Calculated properties

crystal	space group	method	E_form [eV/atom]
InZn2Ca2	Immm	PET-MAD-S 1.6 (machine-learned potential)	-0.41